compound; space group; theory; result
Ba2PtSiO6; Fddd, #70; r2SCAN; "volume of the conventional unit cell 2403 Å³; number of atoms in the cell 160; volume per atom 15.02 Å³"
C3H9Br2IS; C2/c; rev-vdW-DF2; "volume of the unit cell 1907 Å³; number of atoms in the cell 128"